Calculated properties

ordered Cu$_{2}$Cd$_{0.5}$Zn$_{0.5}$SnS$_{4}$ (No. 111), S-site N, crystallographic site 4n, (x, y, z) = (0.26, 0.26, 0.63) / r2SCAN with HSE06 band edges / acceptor level (−1/0) above E$_{v}$ 0.06 eV / acceptor level (−1/0) below E$_{c}$ 1.07 eV
L21 Co$_{2}$FeGe, dilute Sb impurity / DFT (r2SCAN) (remark: it replaces Ge; with a chemical potential of -0.39 eV for the replaced atom) / solution energy referenced to the solute's elemental chemical potential 0.80 eV
Ir$_{4}$Mg$_{3}$Ti (No. 123) / DFT (r2SCAN) / electronic density of states near the Fermi level (within about 0.2 eV) 0.362 states/eV per atom
AgZn8Ga2 (C2/m) / DFT (r2SCAN) / G-modulus 22.6 GPa / Young's modulus of elasticity 61.8 GPa / Poisson's ratio σ 0.37 / calculated density 7.59 g/cm3 / bulk modulus of elasticity 73.2 GPa / A^U 3.9
Ca$_{2}$HfS$_{4}$ (No. 65) / DFT (r2SCAN) / bulk modulus B 49 GPa
CuIn2AsTe2 (I-4m2) / LDA+SOC / C44 31.97 GPa / Voigt-Reuss-Hill Poisson ratio ν$_{VRH}$ 0.318 / longitudinal wave speed c$_{L}$ in a polycrystal 3.803 km s⁻¹ / transverse wave speed c$_{T}$ in a polycrystalline solid 1.964 km s⁻¹ / Debye temperature derived from elastic moduli 214.9 K
In$_{3}$Ir$_{2}$YZr$_{2}$ (No. 38) / DFT (r2SCAN) / σ$_{abs}$/V for a small spherical nanoparticle in water at λ = 400–700 nm 14 μm²/μm³ / σ$_{abs}$/V for a small spherical nanoparticle in water at λ = 700–1350 nm 4.3 μm²/μm³
delta-InNi / DFT (r2SCAN) / relative increase in electrical resistivity with temperature at 300 K 0.35 % per K / ρ(77 K) 1.8 micro-ohm cm / lowest 8 nm nanowire resistivity among the three axes at 300 K 21 micro-ohm cm / current-weighted carrier mean free path ℓ (300 K) 13 nm / Drude scattering time τ at 300 K 12 fs / κ$_{el}$ at 300 K from the Wiedemann–Franz relation 84 W m-1 K-1
Co$_{3}$Mo$_{2}$Ni (No. 187) / DFT (PBEsol) (remark: doubtful) / electronic density of states near the Fermi level (within about 0.2 eV) 1.123 states/eV per atom / spin polarisation near the Fermi level -20.54 % / maximum local spin moment 0.972 Bohr magnetons
CsLiPr₂S₄ (Cmcm) / r2SCAN+rVV10 shifted to the HSE06 gap (remark: 4f levels left out) / theoretical absorption edge offset above E$_{g}$ 0.44 eV / energy at which direct absorption first reaches 10 per micrometre 3.46 eV / coefficient of direct absorption for 589 nm light 0.00 per μm / maximum theoretical PV efficiency for a 0.5-micrometer-thick absorber (direct absorption only) 3.7 %
diamond cubic Si (Fd-3m), Ga on Si's site next to interstitial Ni / hybrid DFT (HSE06) / M$_{tot}$ (q = 0) 1 Bohr magnetons / M$_{tot}$ (q = -1) 0 Bohr magnetons
AsBiO$_{5}$Pb (No. 2) / DFT (PBEsol) / transverse wave speed c$_{T}$ in a polycrystalline solid 1.706 km s⁻¹ / Debye temperature derived from elastic moduli 223.2 K
BNb$_{2}$Rh$_{6}$ (No. 225) / DFT (r2SCAN) / bulk modulus B 267 GPa
BiScNpO6 (P-31c) / hybrid DFT (HSE06) / theoretical band gap 2.83 eV
Cl$_{6}$KV (No. 216) / DFT (PBEsol) / volume 27.4 Å³ per atom
TiWB4 (Immm) / DFT (r2SCAN) / maximum ρλ over the transport axes 9.14 ×10⁻¹⁶ Ω m²